Computed values

Q: What does DFT (r2SCAN) give for RuCuAl2 in P4/mmm, #123?
A: The resistivity times mean free path along worst axis is 12.7 ×10⁻¹⁶ Ω m².

Q: What does DFT (r2SCAN) give for Zr4GaC2S in P-6m2, #187?
A: The volume is 16 Å³/atom.

Task: estimate the DFT (r2SCAN) result for YV6Sn6 in P6/mmm.
Answer: reflectance (450 nm) 42 %, reflectance (550 nm) 45 %, reflectance (633 nm) 47 % and reflectance (650 nm) 48 %

Task: estimate the DFT (r2SCAN) result for a (001)-oriented Nb2Se surface in C2/m, #12 (top layer Nb, then Se).
Answer: outer atoms move out from slab middle (Nb) -0.35 Å

Task: estimate the hybrid DFT (HSE06) result for Cu2AlBSe4 in I-4.
Answer: calculated least direct gap 2.64 eV

Q: What does DFT (r2SCAN) give for Ca3Al3P in P21/m, #11?
A: The absorption of a small sphere in water (400 to 700 nm) is 15 μm²/μm³ and the absorption of a small sphere in water (700 to 1350 nm) is 5.7 μm²/μm³.

Task: estimate the DFT (r2SCAN) result for PtAg4 in C2/m.
Answer: mean Bader basin volume (Pt) 18.9 Å³ and mean Bader basin volume (Ag) 16.2 Å³

Q: What does hybrid DFT (HSE06) give for Ba2H3Br in P-3m1, #164?
A: The electronic permittivity is 3.87, the refractive index is 1.97, the birefringence is 0.087, the reflectance below the gap is 0.106 and the electronic polarisability is 15.3 Å³ per formula unit.

Task: estimate the r²SCAN+D3(BJ) result for Y5N4 in R-3m, #166.
Answer: volume 17 Å³/atom

Task: estimate the DFT (r2SCAN) result for a (011)-oriented La5N4F surface in Immm, #71 (top layer La, then N).
Answer: work function 2.5 eV

Q: What does r²SCAN+rVV10 give for KGa2Cl7 in Pna21, #33?
A: The electrons per atom (filled shells, K 3p) is 6.0, the band centre from the valence band top (filled shells, K 3p) is -11.16 eV, the electrons per atom (filled shells, Ga 4s) is 0.9, the band centre from the valence band top (filled shells, Ga 4s) is -7.41 eV, the electrons per atom (filled shells, Ga 4p) is 1.5 and the electrons per atom (filled shells, Cl 3p) is 5.4.

Task: estimate the DFT (r2SCAN) result for Sc2Rh5AgB2 in P4/mbm, #127.
Answer: mean Bader basin volume (Sc) 10.1 Å³, mean Bader basin volume (Rh) 17.1 Å³, mean Bader basin volume (Ag) 15.8 Å³ and mean Bader basin volume (B) 7.5 Å³